Simulation summary

Calculations on C5H6ClN3 (P21/c) with r2SCAN+rVV10 yield a me*[010] of 2.9 m_0, a me* at 5° from c of 7.5 m_0 and an electron effective mass at 5° from the normal to the bc plane of 27 m_0.

Calculations on ThNiRbS3 (Cmcm) with r2SCAN+rVV10 yield a me*[001] of 5.1 m_0 and a me*[010] of 9.4 m_0.